First-principles data

1. tetragonal CsMg4As3 (P4/mmm): TM unit-cell volume (Z = 1) 209.0 Å³
2. InAl5N6 (Cm): PBEsol cell volume (24 atoms) 269.1 Å³
3. PbS (Cmcm): r²SCAN unit cell volume (8 atoms) 213.5 Å³
4. NaCl-type cadmium monosulfide: LDA unit cell volume 151.7 Å³, number of atoms in the cell 8
5. CaAg4Bi (F-43m): r²SCAN unit cell volume 516.0 Å³, number of formula units Z 4, volume per atom 21.50 Å³
6. tetragonal TmPd5Si (P4/mmm): r²SCAN volume of the conventional unit cell 111.9 Å³, number of atoms in the cell 7, volume per atom 15.99 Å³
7. tetragonal Y12Ni2Sn3 (I4/mmm): r²SCAN unit cell volume 943.8 Å³, number of atoms in the cell 34
8. NbGa2 (Cmmm): r²SCAN unit cell volume 193.4 Å³, number of atoms in the cell 12
9. monoclinic Cd3S2Se (Cm): Stillinger-Weber (force field) volume of the conventional unit cell 618.4 Å³, number of formula units Z 4
10. trigonal Cs2Mg2Si2O7 (P-31m): r²SCAN volume of the conventional unit cell 168.0 Å³, number of formula units Z 1
11. BeCd2S2Se (P3m1): RPBE volume of the unit cell (6 atoms) 143.6 Å³
12. ilmenite-type magnesium titanium trioxide: CHGNet 0.3.0 (machine-learned potential) unit cell volume (hexagonal axes, 30 atoms) 316.4 Å³
13. trigonal HfMoS2Te2 (P3m1): LDA unit cell volume 132.5 Å³, number of atoms in the cell 6
14. monoclinic Pt3Ga2Sn2 (Cm): PBE volume of the conventional unit cell (14 atoms) 274.8 Å³
15. tetragonal CsKNb2O6 (P4/mmm): MACE-MPA-0 (machine-learned potential) unit cell volume 139.7 Å³, number of atoms in the cell 10, volume per atom 13.97 Å³
16. Be2Zn3Se5 (R3m): MACE-MPA-0 (machine-learned potential) unit cell volume (hexagonal axes, Z = 3) 638.3 Å³, volume per atom 21.28 Å³